Calculated properties

Cs2HgF4 (space group I4/mmm, #139) by r2SCAN -> bulk modulus B 34 GPa
Ta2CrZn (space group P4/mmm) by MACE-MPA-0 (machine-learned potential) -> bulk modulus B 137 GPa
Ti6FeSi2 (space group P-62m, #189) by r2SCAN -> bulk modulus B 146 GPa
AgMg2GaS4 (space group I-42m, #121) by r2SCAN+rVV10 -> bulk modulus B 65 GPa